Computed values

1. rhombohedral KNbO3 (space group R3m): PBEsol conventional cell volume (hexagonal axes) 192.5 Å³, number of atoms in the cell 15
2. P2ON2F2 (space group #43): r²SCAN volume of the unit cell (Z = 8) 797.4 Å³